With DFT-r2SCAN, we obtain for Cu1 F1 Se1 (space group Pmn2_1, no. 31) a field gradient Vzz (F) of -8.80 ×10²¹ V/m² and a field gradient's asymmetry (F) of 0.52. Calculations on La2ZnIn3 (space group Pmm2) with DFT-r2SCAN yield a field gradient Vzz (Zn) of 4.54 ×10²¹ V/m², a field gradient's asymmetry (Zn) of 0.11, a quadrupole coupling size (Zn) of 13.4 MHz and a highest NQR line (Zn) of 4.01 MHz. With DFT-r2SCAN, we obtain for Ag5 Al6 Zn1 (space group C2/m, no. 12) a field gradient Vzz (Zn) of -4.34 ×10²¹ V/m², a field gradient's asymmetry (Zn) of 0.19, a quadrupole coupling size (Zn) of 12.8 MHz and a highest NQR line (Zn) of 3.81 MHz. Calculations on Np1 Pu3 Rb3 Te8 (space group R-3m, no. 166) with r²SCAN+rVV10 yield a field gradient Vzz (Rb) of -3.01 ×10²¹ V/m², a field gradient's asymmetry (Rb) of 0.32, a quadrupole coupling size (Rb) of 9.73 MHz and a highest NQR line (Rb) of 4.94 MHz. With r²SCAN+rVV10, we obtain for ordered BaI0.5Cl1.5 (space group P-4m2, no. 115) a field gradient Vzz (Ba) of -1.89 ×10²¹ V/m², a field gradient's asymmetry (Ba) of 0.89, a quadrupole coupling size (Ba) of 10.8 MHz, a highest NQR line (Ba) of 6.05 MHz, a field gradient Vzz (I) of 3.29 ×10²¹ V/m² and a field gradient's asymmetry (I) of 0.00. With DFT-r2SCAN, we obtain for Ga4 Ta2 Y1 (space group I4/mmm, no. 139) a field gradient Vzz (Ga) of -8.09 ×10²¹ V/m², a field gradient's asymmetry (Ga) of 0.08, a quadrupole coupling size (Ga) of 33.5 MHz and a highest NQR line (Ga) of 16.8 MHz. With DFT-r2SCAN, we obtain for Ba2 Ca1 Sn2 (space group C2/m, no. 12) a field gradient Vzz (Ca) of -1.14 ×10²¹ V/m², a field gradient's asymmetry (Ca) of 0.37, a quadrupole coupling size (Ca) of 1.13 MHz and a highest NQR line (Ca) of 0.238 MHz. Calculations on Ac3 B1 O9 Ru1 (space group P6_3, no. 173) with DFT-r2SCAN yield a field gradient Vzz (Ac) of -18.5 ×10²¹ V/m², a field gradient's asymmetry (Ac) of 0.30, a field gradient Vzz (Ru) of -15.0 ×10²¹ V/m², a field gradient's asymmetry (Ru) of 0.26, a quadrupole coupling size (Ru) of 167 MHz and a highest NQR line (Ru) of 49.3 MHz. With r²SCAN+rVV10, we obtain for Rb6NbP4 (space group P63mc) a field gradient Vzz (Nb) of 0.70 ×10²¹ V/m², a field gradient's asymmetry (Nb) of 0.00, a quadrupole coupling size (Nb) of 5.42 MHz and a highest NQR line (Nb) of 0.904 MHz. Calculations on Pt1 Ti1 V2 (space group P4_2/mmc, no. 131) with DFT-r2SCAN yield a field gradient Vzz (Ti) of 4.39 ×10²¹ V/m², a field gradient's asymmetry (Ti) of 0.04, a quadrupole coupling size (Ti) of 26.2 MHz, a highest NQR line (Ti) of 5.62 MHz and a field gradient Vzz (V) of -1.36 ×10²¹ V/m². Calculations on Ag4 F2 S1 (space group P2/m, no. 10) with DFT-r2SCAN yield a field gradient Vzz (S) of -12.4 ×10²¹ V/m², a field gradient's asymmetry (S) of 0.59, a quadrupole coupling size (S) of 20.8 MHz, a highest NQR line (S) of 11.0 MHz, a field gradient Vzz (F) of 3.29 ×10²¹ V/m² and a field gradient's asymmetry (F) of 0.38. Calculations on Ta2VO6 (space group P-31m) with r²SCAN+U yield a field gradient Vzz (Ta) of 14.7 ×10²¹ V/m², a field gradient's asymmetry (Ta) of 0.00, a quadrupole coupling size (Ta) of 1126 MHz, a highest NQR line (Ta) of 241 MHz, a field gradient Vzz (V) of 0.37 ×10²¹ V/m² and a field gradient's asymmetry (V) of 0.00.